Zr4CN3 (P4/mmm) was studied in PW91, where its formation energy per atom equals -1.8 eV/atom.
Within r²SCAN, CsCl-type YAu is found to have a formation energy per atom of -0.9 eV/atom.
LiBe(BH4)H2 (Cc) was studied in GGA-PBE, where its formation energy per atom equals -0.2 eV/atom.
NaNi2AlO6 (C2/m) was studied in r2SCAN+rVV10, where its formation energy per atom equals -1.7 eV/atom.
Ba2YPaO6 (P21/c) was studied in r²SCAN, where its formation energy per atom equals -3.6 eV/atom.
NiAsP (P21/c) was studied in r²SCAN, where its formation energy per atom equals -0.3 eV/atom.
Within r2SCAN+rVV10, NaBaLaCl6 (P3) is found to have a formation energy per atom of -2.8 eV/atom.
CaFe2O4 (R3m) was studied in r2SCAN+U, where its formation energy per atom equals -2.1 eV/atom. Measurements on CaFe2O4 (Pnma) find a formation enthalpy of -363.37 kcal/mol (298 K).
Within r²SCAN, antiperovskite Sc3InB is found to have a formation energy per atom of -0.5 eV/atom.
CdGaI3 (R-3) was studied in r2SCAN+rVV10, where its formation energy per atom equals -0.5 eV/atom.
Within r²SCAN, Nb6CdSb (Pm-3) is found to have a formation energy per atom of -0.1 eV/atom.
demartinite (K2SiF6) was studied in r²SCAN, where its formation energy per atom equals -3.4 eV/atom. In experiments on K2SiF6 (Fm-3m), the formation enthalpy is -2956 kJ/mol (298 K).
Within r²SCAN, Li2CdZnP2 (R3m) is found to have a formation energy per atom of -0.6 eV/atom.
Within r²SCAN, La2Pt (Pnma) is found to have a formation energy per atom of -0.9 eV/atom.
chalcopyrite CuBS2 was studied in r2SCAN+rVV10, where its formation energy per atom equals -0.5 eV/atom.
Within GGA-PBEsol, VAuZn2 (P4/mmm) is found to have a formation energy per atom of -0.1 eV/atom.
Within GGA-PBE, NaBe4P3 (R-3m) is found to have a formation energy per atom of -0.4 eV/atom.
Cs2BiCuBr6 (Cm) was studied in r²SCAN, where its formation energy per atom equals -1.3 eV/atom.
Sr2ScReO6 (Fm-3m) was studied in r²SCAN (remark: doubtful: it includes the strain energy of another functional's geometry), where its formation energy per atom equals -2.9 eV/atom.
La3InB (Pm-3m) was studied in GGA-PBE, where its formation energy per atom equals -0.2 eV/atom.
Within GGA-PBE, PbSn2 (P2) (remark: doubtful: it includes the strain energy of another functional's geometry) is found to have a formation energy per atom of 0.1 eV/atom.
Within LDA, ZrGeC2 (R3m) (remark: doubtful: it includes the strain energy of another functional's geometry) is found to have a formation energy per atom of 0.3 eV/atom.
Within GGA-PBEsol, TaV3 (Fm-3m) is found to have a formation energy per atom of 0.0 eV/atom.
BaYS2 (R-3m) was studied in r²SCAN, where its formation energy per atom equals -2.3 eV/atom.
Within r2SCAN+rVV10, SnO(CO3) (Amm2) is found to have a formation energy per atom of -1.3 eV/atom.
Within r²SCAN, Sr2(CO3)F2 (Cm) is found to have a formation energy per atom of -3.1 eV/atom.
CsTlSb2O4 (P-1) was studied in r2SCAN+rVV10, where its formation energy per atom equals -1.4 eV/atom.
Within r2SCAN+rVV10, epsilon-ZrH2 (I4/mmm) is found to have a formation energy per atom of -0.7 eV/atom. Experimentally, ZrH2 (I4/mmm) has a formation enthalpy of -38.9 kcal/mol (298 K, oxygen combustion calorimetry).
Within optB86b-vdW, Ag2PSe3 (R-3) is found to have a formation energy per atom of 0.0 eV/atom.
Cs2WCl6 (I4/mmm) was studied in r2SCAN+rVV10, where its formation energy per atom equals -1.8 eV/atom. Experimentally, Cs2WCl6 (Fm-3m) has a formation enthalpy of -1446 kJ/mol (298 K, combustion calorimetry).
Ti3AlH (Pm-3m) was studied in r²SCAN, where its formation energy per atom equals -0.4 eV/atom.
RbTiBr3 (P63/mmc) was studied in r²SCAN, where its formation energy per atom equals -1.7 eV/atom.